DFT results

| Formula | Symmetry | Functional | Mean on-site force constant Φii of Sr [N/m] | Mean on-site force constant Φii of La [N/m] | Mean on-site force constant Φii of Bi [N/m] | Mean on-site force constant Φii of O [N/m] |
|---|---|---|---|---|---|---|
| Sr2LaBiO6 | R-3, No. 148 | r2SCAN | 98 | 212 | 472 | 137 |